Computed values

formula	symmetry	functional	result
Hf3ZrO8	Amm2	PBEsol	volume of the unit cell 260.8 Å³; number of formula units Z 2
orthorhombic Ag3NbSe2S2	Cmm2, No. 35	r2SCAN+rVV10	conventional cell volume 443.0 Å³; number of atoms in the cell 16; volume per atom 27.69 Å³
cubic Zr16PtAs15	Im-3m, No. 229	r2SCAN	unit cell volume 1304 Å³; number of atoms in the cell 64
wurtzite CuCl	-	PBE	volume of the conventional unit cell (4 atoms) 79.98 Å³; volume per atom 20.00 Å³